We ran r²SCAN on CoY3C4 (No. 2) and found that its energy above hull is 93 meV/atom, its cohesive energy is 6.28 eV/atom, its states at Fermi level is 0.25 per eV per atom, its unenhanced Sommerfeld coefficient is 4.72 mJ/(mol K²) and its density is 5.37 g/cm³.
When GdLa7O12 (No. 24) is calculated with r²SCAN, the vibrational entropy (50 K) is 40 J/(mol K), the vibrational entropy (100 K) is 140 J/(mol K), the vibrational entropy (200 K) is 344 J/(mol K), the vibrational entropy (298 K) is 506 J/(mol K), the vibrational entropy (600 K) is 828 J/(mol K) and the vibrational entropy (1000 K) is 1076 J/(mol K).
When C15 V2Ta (No. 227) is calculated with PBEsol+DMFT, the electronic heat capacity coefficient γ is 17.640 mJ/(mol K²).
We ran r²SCAN on rock-salt thorium monocarbide (No. 225) and found that its superconducting gap is 0.91 meV, its gap spread is 100 %, its London penetration depth is 75 nm, its coherence length is 63 nm, its Sommerfeld coefficient with phonon enhancement is 3.2 mJ/(K² mol of formula units) and its states of both spins at Fermi level is 0.40 per eV per atom. As measured, ThC (Fm-3m) has a Sommerfeld coefficient of 2.92 mJ/(mol K²).
When defect chalcopyrite In2HgTe4 is calculated with a learned potential, harmonic, at constant volume, on a structure that the potential relaxed and DFT didn't, the harmonic heat capacity at 298 K by a learned potential is 170.1 J/(mol K).
We ran PBEsol+DMFT on CoPt2Ni (P2/m) (+2.4% biaxial strain in the (001) plane, other dimensions held) and found that its electronic heat capacity coefficient γ is 159.76 mJ/(mol K²).
When orthorhombic yttrium tungstate (Y2W3O12) is calculated with r²SCAN, the isochoric heat capacity (50 K) is 92 J/(mol K), the isochoric heat capacity (100 K) is 177 J/(mol K), the isochoric heat capacity (200 K) is 272 J/(mol K), the isochoric heat capacity (298 K) is 320 J/(mol K), the isochoric heat capacity (600 K) is 384 J/(mol K) and the isochoric heat capacity (1000 K) is 408 J/(mol K).
We ran r²SCAN on Cr3Ta2B4 (No. 14) and found that its energy above hull is 0.0 meV/atom, its cohesive energy is 6.29 eV/atom, its states at Fermi level is 0.49 per eV per atom, its unenhanced Sommerfeld coefficient is 10.35 mJ/(mol K²), its density is 10.48 g/cm³ and its formation energy with spin-orbit coupling is -0.606 eV/atom.